At the r2SCAN+rVV10 level, Tm2Te3 in Fddd shows a bulk modulus of 38 GPa.

According to r2SCAN with HSE06 band edges, a C-on-N substitution (C_N) in Ca4GeN4 in P21/c (4e (0.4, 0.52, 0.61)) (remark: further charges may be stable) has an unpaired electron count at charge +3 of 0.00, an unpaired electron count at charge +2 of 1, an unpaired electron count at charge +1 of 0.00 and an unpaired electron count at charge -1 of 0.00.

At the r2SCAN + spin-orbit coupling level, electrons in Bi6GeSe10 in R-3m (remark: The undoped crystal's own electrons and holes change the coefficient by 10 μV/K or more up to 10¹⁸ per cm³ at 300 K, up to 10¹⁹ at 600 K and up to 10¹⁹ at 900 K, and the second set's often at heavier doping and lower temperature too. Those values hang on the gap, and on giving electrons and holes the same relaxation time. r2SCAN usually makes a gap too narrow. HSE06 gives these bands a gap of 0.18 eV) shows a thermopower S with 1e+19 carriers/cm³ at 900 K of -110 uV/K and a thermopower S with 1e+20 carriers/cm³ at 900 K of -121 uV/K.

According to HSE06, KWSbO6 in Ima2 has a computed bandgap energy of 4.45 eV.